Calculated properties

formula & symmetry & case & method & result \\
\hline
monoclinic AgZnF4 & P21/c, no. 14 & - & r²SCAN & m_h* at 9° from [10−1] 4.2 m_e; hole effective mass along b 7.8 m_e; m_h* at 10° from [101] 8.3 m_e \\
CaAg4In & F-43m & - & r²SCAN & V_zz at the Ca nucleus 0.00 ×10²¹ V/m²; V_zz at the Ag nucleus -8.25 ×10²¹ V/m²; Ag quadrupolar asymmetry parameter η_Q 0.00; V_zz at the In nucleus 0.00 ×10²¹ V/m² \\
In5P4Sb & Cm & - & PBEsol & V/N 27.0 Å^3/atom \\
trigonal Ti3S2Se3Te & P3m1, no. 156 & +5.4% shear deformation between [11-20] and [1-100] & r2SCAN+rVV10 & lowest zone-center optical phonon frequency (negative if imaginary) 22.66 cm^-1 \\